Q: What does r2SCAN+rVV10 give for In<sub>5</sub>As<sub>3</sub>S<sub>3</sub> (Pmm2)?
A: The shear elastic modulus is 14.7 GPa, the elastic modulus (E) is 39.0 GPa, the negative ratio of transverse to axial strain is 0.32, the volumetric mass density is 4.83 g/cc, the bulk modulus under hydrostatic loading is 36.3 GPa and the Ranganathan–Ostoja-Starzewski anisotropy index is 3.2.

Q: What does r2SCAN+U give for Sr<sub>2</sub>LaCoMnO<sub>7</sub> (Cm)?
A: The second-order elastic constant C<sub>46</sub> is -0.8 GPa.

Q: What does r2SCAN+U shifted to the HSE06 gap give for Ca<sub>2</sub>LaMoO<sub>6</sub> (P2<sub>1</sub>/c)?
A: The calculated absorption edge offset above E<sub>g</sub> is 0.58 eV, the threshold energy for direct absorption of 10 per micrometer is 2.06 eV, the optical absorption coefficient for vertical transitions at a wavelength of 589 nm is 8.8 per μm and the ideal PCE at 0.5 μm absorber thickness (direct transitions only) is 8.5 %.

Task: estimate the r2SCAN meta-GGA result for Zr<sub>4</sub>Cu (I4/m).
Answer: zirconium electric field gradient (V<sub>zz</sub>) 0.78 ×10²¹ V/m², asymmetry parameter η of the Zr EFG tensor 0.55, magnitude of the Zr quadrupole coupling constant 3.32 MHz, highest NQR transition frequency for Zr 0.946 MHz, copper electric field gradient (V<sub>zz</sub>) 2.10 ×10²¹ V/m² and asymmetry parameter η of the Cu EFG tensor 0.00

Task: estimate the r2SCAN meta-GGA result for La3PtCu3 (Imm2).
Answer: wavelength of the dip in R(λ) 490 nm and R<sub>min</sub> at the reflectivity dip 43 %

Q: What does r2SCAN meta-GGA give for ZrSn<sub>2</sub>O<sub>6</sub> (P4<sub>2</sub>/mnm)?
A: The magnetic moment per atom is 0.00 μB per atom.

Task: estimate the r2SCAN+rVV10 result for MnGeSe4 (P2/m).
Answer: phonon contribution to the Helmholtz free energy (T = 50 K) 29 meV per atom, phonon contribution to the Helmholtz free energy (T = 100 K) 25 meV per atom, phonon contribution to the Helmholtz free energy (T = 200 K) 5 meV per atom, phonon contribution to the Helmholtz free energy (T = 298 K) -27 meV per atom, phonon contribution to the Helmholtz free energy (T = 600 K) -165 meV per atom and phonon contribution to the Helmholtz free energy (T = 1000 K) -408 meV per atom

Task: estimate the r2SCAN meta-GGA result for TeO2 (Ima2).
Answer: 5s orbital population per Te atom (occupied states) 1.4, normalized first moment of the occupied Te 5s projected density of states about the VBM -8.40 eV, 5p orbital population per Te atom (occupied states) 1.9, normalized first moment of the occupied Te 5p projected density of states about the VBM -4.68 eV, 2p orbital population per O atom (occupied states) 5.0 and normalized first moment of the occupied O 2p projected density of states about the VBM -3.06 eV

Q: What does r2SCAN+SOC give for electrons in Ti3TeO8 (P1)?
A: The Seebeck coefficient α for a doping density of 1e+18/cm³ at 900 K is -824 μV/K, the Seebeck coefficient α for a doping density of 1e+19/cm³ at 900 K is -626 μV/K, the Seebeck coefficient α for a doping density of 1e+20/cm³ at 900 K is -427 μV/K and the Seebeck coefficient α for a doping density of 1e+21/cm³ at 900 K is -229 μV/K.

Task: estimate the r2SCAN meta-GGA result for tungsten triboride (P-3m1).
Answer: magnetic moment per atom 0.00 μB per atom

Task: estimate the r2SCAN+rVV10 result for La<sub>4</sub>Ga<sub>2</sub>O<sub>9</sub> cuspidine.
Answer: shear elastic modulus 49 GPa and elastic modulus (E) 129 GPa

Q: What does r2SCAN meta-GGA give for LiGdCl<sub>2</sub> (P6<sub>3</sub>/mmc)?
A: The volumetric mass density is 4.85 g/cc, the energy above the convex hull of competing phases is 137 meV per atom and the cohesion energy is 3.84 eV atom⁻¹.

Task: estimate the r2SCAN meta-GGA result for a (221) slab of ordered LiMg<sub>0.25</sub>Zn<sub>0.75</sub>N (P-43m) (remark: may be polar).
Answer: γ<sub>surf</sub> 1.18 J m-2

Q: What does r2SCAN meta-GGA give for CaCu<sub>12</sub> (I4/mmm)?
A: The DOS at the Fermi level is 0.31 per eV per atom.

Q: What does HSE06+SOC give for YBiS<sub>3</sub> (P2<sub>1</sub>/m)?
A: The 900 K intrinsic carrier concentration is 1.7e+15 per cm³.

Q: What does r2SCAN meta-GGA give for MgVPd<sub>2</sub> (P4/mmm)?
A: The bulk modulus B<sub>0</sub> is 127 GPa.

Task: estimate the r2SCAN+rVV10 shifted to the HSE06 gap result for Cs4La3USe8 (R-3m).
Answer: ordinary refractive index at 589 nm 2.32 and refractive index along the c axis at 589 nm 2.24

Task: estimate the r2SCAN+D3(BJ)-ATM result for ordered Hf<sub>0.5</sub>Zr<sub>0.5</sub>SnO<sub>4</sub> (Immm).
Answer: conduction-band effective mass 0.38 mₑ

Task: estimate the r2SCAN meta-GGA result for the (101) surface of Cd3(BO3)2 (Pnnm).
Answer: surface ionization potential 5.92 eV

Task: estimate the r2SCAN meta-GGA result for Rb<sub>2</sub>CdNpO<sub>6</sub> (Fm-3m).
Answer: average partial charge on rubidium by Bader partitioning 0.86 e, average partial charge on cadmium by Bader partitioning 1.40 e, average partial charge on neptunium by Bader partitioning 2.90 e and average partial charge on oxygen by Bader partitioning -1.00 e

Task: estimate the r2SCAN meta-GGA result for HfNb<sub>2</sub>Au (P4mm).
Answer: reflectivity (450 nm) 51 %, reflectivity (550 nm) 56 %, reflectivity (633 nm) 60 % and reflectivity (650 nm) 61 %

Q: What does PET-OMat-S (machine-learned potential) give for HgCuSSe (P3m1)?
A: The formation enthalpy is -0.10 eV atom⁻¹.

Task: estimate the r2SCAN+rVV10 with HSE06 band edges result for F-43m GaN(110) on Fd-3m La2Zr2O7(110).
Answer: hole barrier from the film into the substrate 0.91 eV and electron barrier from the substrate into the film -1.63 eV

Task: estimate the r2SCAN meta-GGA result for Ca<sub>5</sub>VN<sub>5</sub> (Pbcm).
Answer: E<sub>hull</sub> 0.0 meV per atom, cohesion energy 4.83 eV atom⁻¹ and volumetric mass density 3.18 g/cc